Computed values

r2SCAN+U gives tetragonal CoGaRhO4 (P4_122) a cell volume V of 297.4 Å³ and a number of atoms in the cell of 28.
r2SCAN+D3(BJ) gives InTe (C2/m) a volume of the unit cell (Z = 4) of 288.9 Å³.
PET-OMat-S (machine-learned potential) predicts that rhombohedral HgPbSTe (R3m) has a unit cell volume (hexagonal axes, Z = 3) of 430.0 Å³.
PET-OMAD-S (machine-learned potential) gives tetragonal TaW5Mo4 (P4/mmm) a volume of the conventional unit cell of 157.1 Å³ and a number of formula units Z of 1.